First-principles data

Compound	Space group	Functional	Formation energy [eV per atom]
rhombohedral Ca<sub>3</sub>HgI<sub>8</sub>	R-3m	r²SCAN+rVV10	-1.45
orthorhombic MgO<sub>5</sub>Te<sub>2</sub>	Pbcn	GGA-PBE	-1.47
orthorhombic AlZn<sub>3</sub>	Cmmm	vdW-DF-cx	0.02
orthorhombic As<sub>2</sub>Ba<sub>3</sub>NSr	Immm	r²SCAN+rVV10	-1.13